Task: estimate the r²SCAN result for Ca8Zn2In (space group Imm2).
Answer: states at the Fermi level per eV per atom of its element (Ca 3d) 0.53, states at the Fermi level per eV per atom of its element (Zn 3d) 0.003, states at the Fermi level per eV per atom of its element (In 5s) 0.006 and states at the Fermi level per eV per atom of its element (In 5p) 0.52